* triiron boride (Fe3B) in I-42m, No. 121, biaxial ε∥ = +3%, (001) plane: PBEsol+DMFT electronic heat capacity coefficient γ 56.40 mJ/(mol K²)